r²SCAN+rVV10 gives Al$_2$S$_5$Zn$_2$ (space group R$\bar{3}$m) a unit cell volume (hexagonal axes) of 515.7 Å³ and a number of atoms in the cell of 27.
r2SCAN predicts that AlNaTe$_2$ (space group Pna2$_1$) has a unit-cell volume (16 atoms) of 550.2 Å³.
PET-OMAD-S+D3(BJ) (machine-learned potential) gives BN (space group F-43m) a cell volume V (8 atoms) of 46.32 Å³.
r2SCAN predicts that InMg$_5$Sc$_6$ (space group Cmmm) has a cell volume V (24 atoms) of 551.3 Å³.
MACE-MPA-0 (machine-learned potential) predicts that BGaN$_4$Sc$_2$ (space group Aem2) has a conventional cell volume of 352.0 Å³ and a number of atoms in the cell of 32.
r²SCAN+rVV10 predicts that thortveitite-type dicalcium diarsenate has a volume of the unit cell (22 atoms) of 313.1 Å³.
r2SCAN predicts that Pr2Pd3P4 (space group P-4m2) has a cell volume of 167.3 Å³ and a number of atoms in the cell of 9.
r2SCAN gives CsSnF3 (space group Pm-3m) a volume of the unit cell (5 atoms) of 106.1 Å³.
r2SCAN gives rock-salt silver monofluoride (space group Fm$\bar{3}$m) a volume of the conventional unit cell of 119.2 Å³ and a number of atoms in the cell of 8.
PET-OMat-S (machine-learned potential) gives AgAl$_6$Ni$_3$Pt$_2$ (space group Amm2) a volume of the unit cell (24 atoms) of 327.5 Å³ and a volume per atom of 13.64 Å³.
r2SCAN predicts that CKO$_3$Tl (space group C2/c) has a conventional cell volume (24 atoms) of 391.2 Å³.
PBEsol predicts that BiCl$_6$K (space group R$\bar{3}$m) has a unit cell volume (hexagonal axes, Z = 3) of 792.5 Å³.
HSE12 gives Bi$_3$Ga$_4$InP$_2$ (space group R3m) a conventional cell volume (hexagonal axes, 30 atoms) of 838.2 Å³.
PBEsol gives C$_2$GaInNb$_4$ (space group P$\bar{6}$m2) a unit cell volume of 118.2 Å³ and a number of formula units Z of 1.
SevenNet-l3i5 (machine-learned potential) predicts that Sn2NaAsBr2 (space group P-6m2) has a cell volume V of 179.6 Å³ and a number of formula units Z of 1.
r²SCAN+rVV10 predicts that delafossite CuO$_2$Rh has a cell volume V (hexagonal axes) of 139.0 Å³ and a number of atoms in the cell of 12.
PBE gives FeF4 (space group Im-3) a conventional cell volume of 481.5 Å³ and a number of atoms in the cell of 30.
r2SCAN predicts that Pd$_3$Zr (space group Pm$\bar{3}$m) has a conventional cell volume of 63.92 Å³ and a number of atoms in the cell of 4.
PBE gives FeNi (space group R$\bar{3}$m) a unit-cell volume (hexagonal axes, 6 atoms) of 67.94 Å³.
HISS gives CuAu-ordered silver indium diselenide a unit cell volume (Z = 1) of 111.1 Å³.
vdW-DF-C09 gives AsGa$_2$InNSb (space group Cm) a conventional cell volume (12 atoms) of 265.1 Å³.
HSE06 gives HfN$_3$Y$_2$ (space group P$\bar{3}$m1) a cell volume of 79.94 Å³ and a number of atoms in the cell of 6.
r2SCAN gives B$_2$Cr$_2$Hf (space group I4/mmm) a unit cell volume of 106.5 Å³, a number of atoms in the cell of 10 and a volume per atom of 10.65 Å³.
r2SCAN predicts that Tl2Ca2O5 (space group Cmc21) has a volume of the unit cell (Z = 4) of 508.3 Å³ and a volume per atom of 14.12 Å³.